- Sn3Pb3O8 (Pm): PBEsol unit cell volume (14 atoms) 233.9 Å³, volume per atom 16.71 Å³
- hexagonal nickel monotelluride: r2SCAN volume of the unit cell 73.00 Å³, number of atoms in the cell 4, volume per atom 18.25 Å³
- Zr₃ZnIn₂ (P4/mmm, #123): PET-MAD-S 1.6 (machine-learned potential) volume of the conventional unit cell (6 atoms) 124.2 Å³
- beta1-trinickel silicide: LDA unit cell volume 40.49 Å³, number of atoms in the cell 4
- WZrSi₂ (Pmc2₁, #26): r2SCAN conventional cell volume (Z = 2) 125.4 Å³
- L21 Ru₂MnSb: r2SCAN unit cell volume 239.5 Å³, number of formula units Z 4, volume per atom 14.97 Å³
- GaAl₂Sb₃ (P3m1, #156): PET-MAD-S 1.6 (machine-learned potential) unit-cell volume (6 atoms) 176.1 Å³, volume per atom 29.34 Å³
- GaAlNSb (Pmn2₁, #31): PBEsol+D4 volume of the conventional unit cell (Z = 2) 136.8 Å³
- Ba₂MnO₃ (C2/c, #15): PET-OMat-S (machine-learned potential) (remark: not the ground state) unit-cell volume (48 atoms) 909.7 Å³
- Mn3Ni2 (P4/mmm): r2SCAN unit cell volume (10 atoms) 128.8 Å³
- C₂₆H₁₆O₂ (P2₁/c, #14): HSE06+D3(BJ) (remark: doubtful: the cell isn't fully relaxed) conventional cell volume 859.0 Å³, number of formula units Z 2
- strontium nickel tungstate (I4/m, #87): PBE volume of the unit cell (Z = 2) 250.0 Å³